Crystal & Theory & Result \\
\hline
scandium(III) selenide (001) covered by TaMoN (001) & r2SCAN+rVV10 & shortest interfacial contact distance 2.33 Å; interfacial dipole shift -1.68 eV \\
t-HfO2 (001) covered by tantalum carbide (100) & r2SCAN+rVV10 & shortest interfacial contact distance 2.09 Å; interfacial dipole shift -0.663 eV \\
P21/m HfTe3(001) on Pm-3m KNiF3(110) & r2SCAN+rVV10 & shortest interfacial contact distance 3.38 Å; interfacial dipole shift 0.13 eV \\
silicon (111) covered by Mn2Au (001) & r2SCAN+rVV10 & shortest interfacial contact distance 2.32 Å; interfacial dipole shift -0.976 eV \\
BaCu2O2 (100) covered by barium zincate (0001) & r2SCAN+rVV10 & shortest interfacial contact distance 1.84 Å \\
CuBS2 (103) covered by titanium(III) oxide (0001) & r2SCAN+rVV10 & shortest interfacial contact distance 2.34 Å; interfacial dipole shift -1.23 eV \\
C2/m Ta2Te3(20-1) on P-3m1 Pr2O2Se(0001) & r2SCAN+rVV10 & shortest interfacial contact distance 3.14 Å; interfacial dipole shift 0.22 eV \\
Sb2TeSe2 (0001) covered by vanadium nitride (100) & r2SCAN+rVV10 & shortest interfacial contact distance 3.02 Å; interfacial dipole shift -0.434 eV \\
Ba2ZnN2 (001) covered by lanthanum monoselenide (100) & r2SCAN+rVV10 & shortest interfacial contact distance 2.33 Å \\
gadolinium gallium garnet (110) covered by NdMg2 (110) & r2SCAN+rVV10 & shortest interfacial contact distance 2.02 Å; interfacial dipole shift 0.74 eV \\
Ca2ZnN2 (110) covered by vanadium phosphide (10-10) & r2SCAN+rVV10 & shortest interfacial contact distance 1.73 Å; interfacial dipole shift 2.17 eV \\
hexagonal silicon nitride (10-10) covered by copper (111), fit 2 & r2SCAN+rVV10 & shortest interfacial contact distance 1.99 Å; interfacial dipole shift -0.574 eV \\